DFT results

| Formula | Case | Theory | Remark | Result |
|---|---|---|---|---|
| amorphous Al2SiO5 | Cu on Al's site | hybrid DFT (HSE06) | this method failed its lab check; a learned potential made the glass; HSE06 spreads holes too much in silica; the carrier often lies away from the defect | site-to-site standard deviation of the ε(+1/0) transition level relative to the valence band maximum 0.15 eV |
| amorphous Sc40O60 | Cl_O center | hybrid DFT (HSE06) | this method failed its lab check; a learned potential made the glass; the carrier often lies away from the defect | site-to-site standard deviation of the ε(+1/0) transition level relative to the valence band maximum 0.12 eV; site-to-site standard deviation of the ε(0/-1) transition level relative to the valence band maximum 0.27 eV; site-to-site standard deviation of the ε(+1/-1) transition level relative to the valence band maximum 0.12 eV |
| amorphous La18.18Hf18.18O63.64 | Cu_i center | hybrid DFT (HSE06) | this method failed its lab check; a learned potential made the glass | site-to-site standard deviation of the ε(+3/+2) transition level relative to the valence band maximum 0.45 eV; site-to-site standard deviation of the ε(+2/+1) transition level relative to the valence band maximum 0.26 eV; site-to-site standard deviation of the ε(+1/0) transition level relative to the valence band maximum 0.37 eV; site-to-site standard deviation of the ε(0/-1) transition level relative to the valence band maximum 0.25 eV; site-to-site standard deviation of the ε(+1/-1) transition level relative to the valence band maximum 0.29 eV |
| amorphous Al28.57Mg14.29O57.14 | Cl_i center | hybrid DFT (HSE06) | this method failed its lab check; a learned potential made the glass | site-to-site standard deviation of the ε(+1/0) transition level relative to the valence band maximum 0.45 eV; site-to-site standard deviation of the ε(0/-1) transition level relative to the valence band maximum 0.42 eV; site-to-site standard deviation of the ε(+1/-1) transition level relative to the valence band maximum 0.37 eV |